First-principles data

According to DFT-r2SCAN, Ga$_{2}$Mg$_{4}$Y [Cmmm, #65] has a states at the Fermi level of 0.37 per eV per atom.
According to DFT-r2SCAN, FeB-type hafnium monosilicide has a states at the Fermi level of 0.19 per eV per atom.
According to DFT-r2SCAN, AlGa$_{3}$Ir$_{4}$Y$_{2}$ [P$\bar{4}$m2, #115] has a states at the Fermi level of 0.40 per eV per atom.
At the DFT-r2SCAN level, RhCo$_{2}$Sc$_{5}$ [I4/mcm, #140] shows a states at the Fermi level of 0.70 per eV per atom.